Computed values

| formula | space group | theory | result |
|---|---|---|---|
| La2MnIr3 | R-3m | r2SCAN meta-GGA | principal EFG component V$_{zz}$ at the La site 4.19 ×10²¹ V/m²; lanthanum electric field gradient (EFG) asymmetry parameter 0.03; absolute value of eQV_zz/h at the lanthanum nucleus 20.9 MHz; highest-frequency La NQR line 4.47 MHz; principal EFG component V$_{zz}$ at the Mn site -6.19 ×10²¹ V/m²; manganese electric field gradient (EFG) asymmetry parameter 0.02 |
| HfZr2Ti | I-4m2 | r2SCAN meta-GGA | principal EFG component V$_{zz}$ at the Hf site -4.37 ×10²¹ V/m²; hafnium electric field gradient (EFG) asymmetry parameter 0.00; absolute value of eQV_zz/h at the hafnium nucleus 356 MHz; highest-frequency Hf NQR line 76.3 MHz; principal EFG component V$_{zz}$ at the Ti site -0.63 ×10²¹ V/m²; titanium electric field gradient (EFG) asymmetry parameter 0.00 |